DFT results

Q: What does r2SCAN+rVV10 give for TlIn7Te4Se16 (I-4)?
A: The unit cell volume (56 atoms) is 1600 Å³ and the volume per atom is 28.57 Å³.

Task: estimate the r²SCAN result for GaY (Cmcm).
Answer: unit cell volume 191.2 Å³, number of atoms in the cell 8 and volume per atom 23.90 Å³